Calculations on orthorhombic Zn₂InGe₂As₅ (C222₁) with HSE06 yield a computed band-gap energy of 0.9 eV.